Simulation summary

h-lutetium manganite [P6$_{3}$cm, hexagonal]
functional: optB88-vdW
magnetic moment: 0.27 μB per atom

niobium vanadium silicide (Nb$_{5}$V$_{2}$Si) [I4/mcm, tetragonal]
functional: r2SCAN
magnetic moment: 0.00 μB per atom